Calculated properties

## wurtzite ZnS
DFT-PBE results
unit cell volume (4 atoms): 80.92 Å³

## ScAsTe in Pnma
DFT-r2SCAN results
unit cell volume (12 atoms): 270.0 Å³

## ZnMgO2 in R3m
DFT-r2SCAN results
unit cell volume (hexagonal axes): 141.9 Å³
number of atoms in the cell: 12
volume per atom: 11.83 Å³

## NiY in Cmcm
rev-vdW-DF2 results
remark: doubtful: it relaxed to a cell whose proportions differ from the given one's by over 8%
unit cell volume (8 atoms): 157.1 Å³

## FeTl4CsO4 in I-4
DFT-PBE results
unit cell volume (Z = 2): 591.6 Å³
volume per atom: 29.58 Å³

## TaLaBa2O6 in Pmm2
DFT-PBEsol results
unit cell volume (10 atoms): 177.1 Å³

## ZnHgSeTe in P3m1
DFT-PBEsol results
unit cell volume: 113.4 Å³
number of atoms in the cell: 4

## 33R-SiC
Tersoff (force field) results
unit cell volume (hexagonal axes, 66 atoms): 683.5 Å³

## SnGeTi2O8 in P3
rigid-ion Morse (force field) results
unit cell volume (12 atoms): 281.1 Å³

## AlSc3Y2N6 in C2/m
DFT-r2SCAN results
unit cell volume (24 atoms): 288.2 Å³

## ZnSnS2 in R3m
r2SCAN+rVV10 results
unit cell volume (hexagonal axes, 12 atoms): 291.7 Å³

## Sn7Ti6O26 in C2/c
DFT-r2SCAN results
unit cell volume (Z = 4): 1771 Å³
volume per atom: 11.35 Å³

## InGeSe in R-3m
vdW-DF-cx results
unit cell volume (hexagonal axes): 490.5 Å³
number of formula units Z: 6

## NpCs3Se4 in Cmmm
r2SCAN+rVV10 results
unit cell volume (Z = 2): 616.2 Å³

## SnPt2O6 in C2/m
DFT-HSE06 results
unit cell volume (Z = 6): 719.8 Å³

## rhombohedral perovskite GaLaO3
MACE-MPA-0+D3(BJ) (machine-learned potential) results
unit cell volume (hexagonal axes, 30 atoms): 356.8 Å³

## AlGa3P3As in Cm
DFT (LDA) results
unit cell volume: 325.8 Å³
number of atoms in the cell: 16

## IrNiCo2Zr2 in C2/m
DFT-r2SCAN results
unit cell volume: 171.8 Å³
number of atoms in the cell: 12
volume per atom: 14.32 Å³

## Ga4TeSe3 in P3m1
rVV10 results
unit cell volume: 217.9 Å³
number of formula units Z: 1

## PtRh6Co in P4/mmm
DFT-r2SCAN results
unit cell volume: 109.6 Å³
number of formula units Z: 1
volume per atom: 13.70 Å³

## Ga2PdLu in Cmcm
DFT-r2SCAN results
unit cell volume (Z = 4): 282.1 Å³

## CoFeVO5 in C2/c
r2SCAN+U results
unit cell volume: 387.5 Å³
number of formula units Z: 4

## NiCoFe3 in Cmcm
DFT-r2SCAN results
unit cell volume: 227.9 Å³
number of atoms in the cell: 20

## Ga3Ti4Hf2C3 in C2/c
DFT-r2SCAN results
unit cell volume: 684.5 Å³
number of formula units Z: 4
volume per atom: 14.26 Å³